Calculated properties

* monoclinic In3UBr2Cl6 (C2/m): r²SCAN+U shifted to the HSE06 gap zero-frequency electronic refractive index 2.12, high-frequency dielectric constant 4.50, real part of the complex refractive index at 589 nm 2.15, optical anisotropy Δn in the long-wavelength limit 0.247, birefringence Δn at 589 nm 0.410, optical absorption edge at 1 μm⁻¹ (direct transitions only) 0.88 eV
* CdHPO3 (R-3): r²SCAN shifted to the HSE06 gap zero-frequency electronic refractive index 1.70, high-frequency dielectric constant 2.88, real part of the complex refractive index at 589 nm 1.72, optical anisotropy Δn in the long-wavelength limit 0.001, birefringence Δn at 589 nm 0.001, Abbe coefficient 55
* hexagonal Ca3SbBO3 (P6_3/mmc): r²SCAN shifted to the HSE06 gap zero-frequency electronic refractive index 2.25, high-frequency dielectric constant 5.06, real part of the complex refractive index at 589 nm 2.43, optical anisotropy Δn in the long-wavelength limit 0.060, birefringence Δn at 589 nm 0.107, Abbe coefficient 8.2
* monoclinic K2CdBe2S4 (C2/m): r²SCAN shifted to the HSE06 gap zero-frequency electronic refractive index 2.10, high-frequency dielectric constant 4.43, real part of the complex refractive index at 589 nm 2.18, optical anisotropy Δn in the long-wavelength limit 0.092, birefringence Δn at 589 nm 0.109, Abbe coefficient 22
* monoclinic KY2NbO6 (C2/m): r²SCAN shifted to the HSE06 gap zero-frequency electronic refractive index 1.95, high-frequency dielectric constant 3.79, real part of the complex refractive index at 589 nm 1.98, optical anisotropy Δn in the long-wavelength limit 0.018, birefringence Δn at 589 nm 0.021, Abbe coefficient 40
* monoclinic KTlAgBr6 (C2): r²SCAN+rVV10 shifted to the HSE06 gap zero-frequency electronic refractive index 2.17, high-frequency dielectric constant 4.69, real part of the complex refractive index at 589 nm 2.35, optical anisotropy Δn in the long-wavelength limit 0.380, birefringence Δn at 589 nm 0.742, optical absorption edge at 1 μm⁻¹ (direct transitions only) 1.30 eV
* orthorhombic K3BiP2S8 (P2_12_12_1): r²SCAN shifted to the HSE06 gap + SOC zero-frequency electronic refractive index 2.26, high-frequency dielectric constant 5.10, real part of the complex refractive index at 589 nm 2.43, optical anisotropy Δn in the long-wavelength limit 0.076, birefringence Δn at 589 nm 0.121, optical absorption edge at 1 μm⁻¹ (direct transitions only) 2.69 eV
* rhombohedral Sr3In(BO3)3 (R-3): r²SCAN shifted to the HSE06 gap zero-frequency electronic refractive index 1.73, high-frequency dielectric constant 2.99, real part of the complex refractive index at 589 nm 1.75, optical anisotropy Δn in the long-wavelength limit 0.013, birefringence Δn at 589 nm 0.013, Abbe coefficient 61
* orthorhombic Ce3O4Br (Cmcm): r²SCAN+U shifted to the HSE06 gap zero-frequency electronic refractive index 1.92, high-frequency dielectric constant 3.70, real part of the complex refractive index at 589 nm 1.96, optical anisotropy Δn in the long-wavelength limit 0.007, birefringence Δn at 589 nm 0.011, Abbe coefficient 29
* hexagonal CsK4CuAs2 (P6_3/mmc): r²SCAN+rVV10 shifted to the HSE06 gap zero-frequency electronic refractive index 2.43, high-frequency dielectric constant 5.89, real part of the complex refractive index at 589 nm 3.15, optical anisotropy Δn in the long-wavelength limit 0.394, birefringence Δn at 589 nm 0.943, optical absorption edge at 1 μm⁻¹ (direct transitions only) 1.76 eV
* cubic Cs2NaSmBr6 (Fm-3m): r²SCAN+rVV10 shifted to the HSE06 gap (remark: 4f levels left out) zero-frequency electronic refractive index 1.76, high-frequency dielectric constant 3.09, real part of the complex refractive index at 589 nm 1.79, Abbe coefficient 32, optical absorption edge at 1 μm⁻¹ (direct transitions only) 5.52 eV, theoretical absorption onset relative to the band gap 0.16 eV
* rhombohedral Bi2SnS4 (R-3m): r²SCAN+rVV10 shifted to the HSE06 gap zero-frequency electronic refractive index 3.89, high-frequency dielectric constant 15.1, real part of the complex refractive index at 589 nm 4.69, optical anisotropy Δn in the long-wavelength limit 0.195, birefringence Δn at 589 nm 0.762, optical absorption edge at 1 μm⁻¹ (direct transitions only) 1.37 eV
* orthorhombic CsErZnSe3 (Cmcm): r²SCAN+rVV10 shifted to the HSE06 gap zero-frequency electronic refractive index 2.29, high-frequency dielectric constant 5.26, real part of the complex refractive index at 589 nm 2.42, optical anisotropy Δn in the long-wavelength limit 0.115, birefringence Δn at 589 nm 0.146, Abbe coefficient 14
* monoclinic K3NdY2Se6 (C2/m): r²SCAN+rVV10 shifted to the HSE06 gap zero-frequency electronic refractive index 2.27, high-frequency dielectric constant 5.16, real part of the complex refractive index at 589 nm 2.42, optical anisotropy Δn in the long-wavelength limit 0.123, birefringence Δn at 589 nm 0.169, Abbe coefficient 11
* triclinic Pr6Si4S17 (P-1): r²SCAN shifted to the HSE06 gap zero-frequency electronic refractive index 2.38, high-frequency dielectric constant 5.68, real part of the complex refractive index at 589 nm 2.50, optical anisotropy Δn in the long-wavelength limit 0.053, birefringence Δn at 589 nm 0.062, Abbe coefficient 16
* Ba6Sc2W3O18 (R-3m): r²SCAN shifted to the HSE06 gap zero-frequency electronic refractive index 2.12, high-frequency dielectric constant 4.50, real part of the complex refractive index at 589 nm 2.18, optical anisotropy Δn in the long-wavelength limit 0.050, birefringence Δn at 589 nm 0.054, Abbe coefficient 27
* Sr3CaSn4O12 (Pm): r²SCAN shifted to the HSE06 gap zero-frequency electronic refractive index 1.93, high-frequency dielectric constant 3.71, real part of the complex refractive index at 589 nm 1.96, optical anisotropy Δn in the long-wavelength limit 0.009, birefringence Δn at 589 nm 0.010, Abbe coefficient 33
* monoclinic Na2NdAcTe4 (P2/m): r²SCAN+rVV10 shifted to the HSE06 gap zero-frequency electronic refractive index 2.56, high-frequency dielectric constant 6.57, real part of the complex refractive index at 589 nm 2.89, optical anisotropy Δn in the long-wavelength limit 0.128, birefringence Δn at 589 nm 0.220, optical absorption edge at 1 μm⁻¹ (direct transitions only) 2.68 eV
* K4BeBi2 (R-3m): r²SCAN+rVV10 shifted to the HSE06 gap zero-frequency electronic refractive index 2.41, high-frequency dielectric constant 5.82, real part of the complex refractive index at 589 nm 3.08, optical anisotropy Δn in the long-wavelength limit 0.483, birefringence Δn at 589 nm 1.159, optical absorption edge at 1 μm⁻¹ (direct transitions only) 1.82 eV
* orthorhombic PdPtS2 (Pmna): r²SCAN shifted to the HSE06 gap zero-frequency electronic refractive index 3.35, high-frequency dielectric constant 11.2, real part of the complex refractive index at 589 nm 4.07, optical anisotropy Δn in the long-wavelength limit 0.719, birefringence Δn at 589 nm 1.485, optical absorption edge at 1 μm⁻¹ (direct transitions only) 1.43 eV
* tetragonal CrGeWO6 (P4_2nm): r²SCAN+U shifted to the HSE06 gap zero-frequency electronic refractive index 2.38, high-frequency dielectric constant 5.68, real part of the complex refractive index at 589 nm 2.61, optical anisotropy Δn in the long-wavelength limit 0.142, birefringence Δn at 589 nm 0.092, optical absorption edge at 1 μm⁻¹ (direct transitions only) 2.27 eV
* triclinic Cr2Ti7O17 (P-1): r²SCAN+U shifted to the HSE06 gap zero-frequency electronic refractive index 2.38, high-frequency dielectric constant 5.65, real part of the complex refractive index at 589 nm 2.49, optical anisotropy Δn in the long-wavelength limit 0.154, birefringence Δn at 589 nm 0.168, Abbe coefficient 15
* Cs2SiH4F2 (C2/m): r²SCAN shifted to the HSE06 gap zero-frequency electronic refractive index 1.65, high-frequency dielectric constant 2.73, real part of the complex refractive index at 589 nm 1.68, optical anisotropy Δn in the long-wavelength limit 0.085, birefringence Δn at 589 nm 0.098, Abbe coefficient 37
* tetragonal YCuMg14O16 (P4/mmm): r²SCAN shifted to the HSE06 gap zero-frequency electronic refractive index 1.74, high-frequency dielectric constant 3.02, real part of the complex refractive index at 589 nm 1.76, optical anisotropy Δn in the long-wavelength limit 0.012, birefringence Δn at 589 nm 0.016, optical absorption edge at 1 μm⁻¹ (direct transitions only) 4.06 eV